Simulation summary

V3MnFe (C2/m, #12)
functional: r2SCAN + spin-orbit coupling
spin magnetisation: 0.13 T

Sc3Fe7Al2 (R-3m, #166)
functional: r2SCAN + spin-orbit coupling
spin magnetisation: 0.82 T

NaV2O4 (C2/c, #15)
functional: r2SCAN + spin-orbit coupling
spin magnetisation: 0.42 T

MgMn4S8 (R-3m)
functional: r2SCAN + spin-orbit coupling
spin magnetisation: 0.20 T

Zr6TiRh5 (Immm, #71)
functional: r2SCAN + spin-orbit coupling
spin magnetisation: 0.14 T

K2NaVOF5 (I4mm, #107)
functional: r2SCAN + spin-orbit coupling
spin magnetisation: 0.08 T

Ni2Pt5Cu2 (C2/m, #12)
functional: r2SCAN + spin-orbit coupling
spin magnetisation: 0.30 T

FeNi5Al6 (Cmmm, #65)
functional: r2SCAN + spin-orbit coupling
spin magnetisation: 0.14 T

HfNiRhPd (Pmmm)
functional: r2SCAN + spin-orbit coupling
spin magnetisation: 0.13 T

Fe3NiRh4 (Pmmm, #47)
functional: r2SCAN + spin-orbit coupling
spin magnetisation: 1.66 T

LaCo2Sb2 (P4/nmm, #129)
functional: r2SCAN + spin-orbit coupling
spin magnetisation: 0.10 T

BaCuCr2O8 (P-1, #2)
functional: r2SCAN + spin-orbit coupling
spin magnetisation: 0.07 T

HfFe4Au (F-43m, #216)
functional: r2SCAN + spin-orbit coupling
spin magnetisation: 1.28 T